Calculated properties

crystal & symmetry & method & volume of the unit cell (8 atoms) [Å³] \\
\hline
CrFe3 & C2/m & GGA-PBE & 88.13 \\